{"formula": "hexagonal YPd₂Zn₃", "sg": "No. 191", "xc": "DFT-r2SCAN", "ΔE_hull [meV/atom]": 0.0, "cohesive energy of the solid [eV per atom]": 3.46, "total DOS at the Fermi energy [per eV per atom]": 0.50, "bare electronic specific heat coefficient γ [mJ/(mol K²)]": 7.02, "calculated density [g/cc]": 8.15}
{"formula": "orthorhombic Zr₃Co₂In₂", "sg": "No. 65", "xc": "DFT-r2SCAN", "ΔE_hull [meV/atom]": 59, "cohesive energy of the solid [eV per atom]": 4.81, "total DOS at the Fermi energy [per eV per atom]": 0.42, "bare electronic specific heat coefficient γ [mJ/(mol K²)]": 6.86, "calculated density [g/cc]": 7.75}
{"formula": "orthorhombic Ta₃WTe₂S₆", "sg": "No. 44", "xc": "r2SCAN+rVV10", "ΔE_hull [meV/atom]": 74, "cohesive energy of the solid [eV per atom]": 5.64, "total DOS at the Fermi energy [per eV per atom]": 0.52, "bare electronic specific heat coefficient γ [mJ/(mol K²)]": 14.6, "calculated density [g/cc]": 7.65, "formation energy E_f calculated with spin–orbit coupling (SOC) [eV per atom]": -0.897}
{"formula": "orthorhombic CePd₅Ge₃", "sg": "No. 62", "xc": "DFT-r2SCAN", "ΔE_hull [meV/atom]": 0.0, "cohesive energy of the solid [eV per atom]": 4.73, "total DOS at the Fermi energy [per eV per atom]": 0.42, "bare electronic specific heat coefficient γ [mJ/(mol K²)]": 8.91, "calculated density [g/cc]": 9.61}
{"formula": "orthorhombic SrY₃In₂", "sg": "No. 26", "xc": "DFT-r2SCAN", "ΔE_hull [meV/atom]": 56, "cohesive energy of the solid [eV per atom]": 3.60, "total DOS at the Fermi energy [per eV per atom]": 0.52, "bare electronic specific heat coefficient γ [mJ/(mol K²)]": 7.38, "calculated density [g/cc]": 5.36}
{"formula": "monoclinic FeCo₂ZnC", "sg": "No. 12", "xc": "DFT-r2SCAN", "ΔE_hull [meV/atom]": 211, "cohesive energy of the solid [eV per atom]": 4.54, "total DOS at the Fermi energy [per eV per atom]": 0.33, "bare electronic specific heat coefficient γ [mJ/(mol K²)]": 3.85, "calculated density [g/cc]": 7.68}
{"formula": "monoclinic Cu₈Zn₂Ga", "sg": "No. 12", "xc": "DFT-r2SCAN", "ΔE_hull [meV/atom]": 8, "cohesive energy of the solid [eV per atom]": 3.44, "total DOS at the Fermi energy [per eV per atom]": 0.27, "bare electronic specific heat coefficient γ [mJ/(mol K²)]": 7.2, "calculated density [g/cc]": 8.88}
{"formula": "tetragonal Y₂TaRu₅B₂", "sg": "No. 127", "xc": "DFT-r2SCAN", "ΔE_hull [meV/atom]": 0.0, "cohesive energy of the solid [eV per atom]": 6.55, "total DOS at the Fermi energy [per eV per atom]": 0.56, "bare electronic specific heat coefficient γ [mJ/(mol K²)]": 13.3, "calculated density [g/cc]": 10.2, "formation energy E_f calculated with spin–orbit coupling (SOC) [eV per atom]": -0.541}
{"formula": "trigonal Ac₃CuMn₂O₉", "sg": "No. 164", "xc": "r2SCAN+U", "ΔE_hull [meV/atom]": 3, "total DOS at the Fermi energy [per eV per atom]": 0.06, "bare electronic specific heat coefficient γ [mJ/(mol K²)]": 2.1, "calculated density [g/cc]": 9.02, "formation energy E_f calculated with spin–orbit coupling (SOC) [eV per atom]": -2.806}
{"formula": "orthorhombic Sc₃NSe", "sg": "No. 63", "xc": "DFT-r2SCAN", "ΔE_hull [meV/atom]": 63, "cohesive energy of the solid [eV per atom]": 5.43, "total DOS at the Fermi energy [per eV per atom]": 0.57, "bare electronic specific heat coefficient γ [mJ/(mol K²)]": 6.70, "calculated density [g/cc]": 4.63}
{"formula": "orthorhombic Zr₃Cu₄Ge₄", "sg": "No. 71", "xc": "DFT-r2SCAN", "ΔE_hull [meV/atom]": 16, "cohesive energy of the solid [eV per atom]": 4.90, "total DOS at the Fermi energy [per eV per atom]": 0.44, "bare electronic specific heat coefficient γ [mJ/(mol K²)]": 11.3, "calculated density [g/cc]": 7.86}
{"formula": "hexagonal Zr₆RuIn₂", "sg": "No. 189", "xc": "DFT-r2SCAN", "ΔE_hull [meV/atom]": 47, "cohesive energy of the solid [eV per atom]": 5.39, "total DOS at the Fermi energy [per eV per atom]": 1.10, "bare electronic specific heat coefficient γ [mJ/(mol K²)]": 23.31, "calculated density [g/cc]": 7.38}
{"formula": "tetragonal BaRuGaP", "sg": "No. 129", "xc": "DFT-r2SCAN", "ΔE_hull [meV/atom]": 123, "cohesive energy of the solid [eV per atom]": 4.41, "total DOS at the Fermi energy [per eV per atom]": 0.31, "bare electronic specific heat coefficient γ [mJ/(mol K²)]": 2.92, "calculated density [g/cc]": 5.84}
{"formula": "YScIr2", "sg": "P4/mmm", "xc": "DFT-r2SCAN", "ΔE_hull [meV/atom]": 28, "cohesive energy of the solid [eV per atom]": 6.56, "total DOS at the Fermi energy [per eV per atom]": 0.29, "bare electronic specific heat coefficient γ [mJ/(mol K²)]": 2.76, "calculated density [g/cc]": 11.82, "formation energy E_f calculated with spin–orbit coupling (SOC) [eV per atom]": -0.942}
{"formula": "tetragonal Co₂Pd₉Cu", "sg": "No. 123", "xc": "DFT-r2SCAN", "ΔE_hull [meV/atom]": 26, "cohesive energy of the solid [eV per atom]": 4.20, "total DOS at the Fermi energy [per eV per atom]": 0.94, "bare electronic specific heat coefficient γ [mJ/(mol K²)]": 26.6, "calculated density [g/cc]": 11.09}
{"formula": "tetragonal Zr₄AlSn", "sg": "No. 97", "xc": "DFT-r2SCAN", "ΔE_hull [meV/atom]": 44, "cohesive energy of the solid [eV per atom]": 5.39, "total DOS at the Fermi energy [per eV per atom]": 0.78, "bare electronic specific heat coefficient γ [mJ/(mol K²)]": 10.98, "calculated density [g/cc]": 6.44, "formation energy E_f calculated with spin–orbit coupling (SOC) [eV per atom]": -0.456}
{"formula": "orthorhombic ordered Zr₀.₅Ti₁.₅Co", "sg": "No. 63", "xc": "DFT-r2SCAN", "ΔE_hull [meV/atom]": 100, "cohesive energy of the solid [eV per atom]": 5.04, "total DOS at the Fermi energy [per eV per atom]": 0.84, "bare electronic specific heat coefficient γ [mJ/(mol K²)]": 5.94, "calculated density [g/cc]": 6.24}
{"formula": "Sc4ZrAl2", "sg": "R-3m", "xc": "DFT-r2SCAN", "ΔE_hull [meV/atom]": 79, "cohesive energy of the solid [eV per atom]": 4.40, "total DOS at the Fermi energy [per eV per atom]": 0.89, "bare electronic specific heat coefficient γ [mJ/(mol K²)]": 14.77, "calculated density [g/cc]": 3.56}
{"formula": "Sr3SbO6", "sg": "R-3", "xc": "DFT-r2SCAN", "ΔE_hull [meV/atom]": 84, "cohesive energy of the solid [eV per atom]": 4.94, "total DOS at the Fermi energy [per eV per atom]": 0.71, "bare electronic specific heat coefficient γ [mJ/(mol K²)]": 16.8, "calculated density [g/cc]": 4.81, "formation energy E_f calculated with spin–orbit coupling (SOC) [eV per atom]": -2.439}
{"formula": "orthorhombic Nb₄Cr₅MnFe₂", "sg": "No. 38", "xc": "DFT-r2SCAN", "ΔE_hull [meV/atom]": 140, "cohesive energy of the solid [eV per atom]": 4.53, "total DOS at the Fermi energy [per eV per atom]": 0.87, "bare electronic specific heat coefficient γ [mJ/(mol K²)]": 24.7, "calculated density [g/cc]": 7.93}
{"formula": "cubic Ni₂₁InB₂₀", "sg": "No. 221", "xc": "DFT-r2SCAN", "ΔE_hull [meV/atom]": 5, "cohesive energy of the solid [eV per atom]": 5.57, "total DOS at the Fermi energy [per eV per atom]": 0.40, "bare electronic specific heat coefficient γ [mJ/(mol K²)]": 39.5, "calculated density [g/cc]": 7.21}
{"formula": "C40 NbSi2", "sg": "P6222", "xc": "DFT-r2SCAN", "ΔE_hull [meV/atom]": 0.0, "cohesive energy of the solid [eV per atom]": 5.79, "total DOS at the Fermi energy [per eV per atom]": 0.34, "bare electronic specific heat coefficient γ [mJ/(mol K²)]": 2.40, "calculated density [g/cc]": 5.67, "experiment": "Sommerfeld coefficient 3.45 mJ/(mol K²) (low-temperature specific heat), density 5.7 g/cm³ (hexagonal, 298 K)"}
{"formula": "MgZr4Ir5", "sg": "P4/mmm", "xc": "DFT-r2SCAN", "ΔE_hull [meV/atom]": 87, "cohesive energy of the solid [eV per atom]": 6.84, "total DOS at the Fermi energy [per eV per atom]": 0.54, "bare electronic specific heat coefficient γ [mJ/(mol K²)]": 12.7, "calculated density [g/cc]": 12.93, "formation energy E_f calculated with spin–orbit coupling (SOC) [eV per atom]": -0.815}
{"formula": "cubic VFe₂Co", "sg": "No. 225", "xc": "DFT-r2SCAN", "ΔE_hull [meV/atom]": 43, "cohesive energy of the solid [eV per atom]": 4.81, "total DOS at the Fermi energy [per eV per atom]": 0.61, "bare electronic specific heat coefficient γ [mJ/(mol K²)]": 5.76, "calculated density [g/cc]": 7.62}